DFT results

| compound | symmetry | theory | result |
|---|---|---|---|
| ScPdAs | P-62m | r²SCAN | energy above competing phases 12 meV/atom; states at Fermi level 0.13 per eV per atom |
| LaCeAl2O6 | R32 | r²SCAN | energy above competing phases 0 meV/atom |
| potassium disulfate (K2S2O7) | No. 8 | r²SCAN | energy above competing phases 30 meV/atom |
| MnPdF4 | No. 65 | r²SCAN+U | energy above competing phases 14 meV/atom |
| Cs2CoMnF6 | No. 225 | r²SCAN+rVV10 | energy above competing phases 6 meV/atom |
| trilithium hexafluoroaluminate (Li3AlF6) | No. 146 | r²SCAN | energy above competing phases -21 meV/atom |
| Cu8B24S13 | No. 1 | r²SCANh | energy above competing phases 36 meV/atom |
| CoMnS2 | No. 26 | r²SCAN+rVV10 | energy above competing phases 26 meV/atom |
| lithium orthoborate (Li3BO3) | No. 160 | r²SCAN | energy above competing phases 32 meV/atom |
| InPaF8 | P-4 | r²SCAN+rVV10 | energy above competing phases -29 meV/atom |
| W2TcAsSe5 | No. 8 | optB86b-vdW | energy above competing phases 47 meV/atom |
| NaAcTi2O6 | No. 38 | rev-vdW-DF2 | energy above competing phases -21 meV/atom |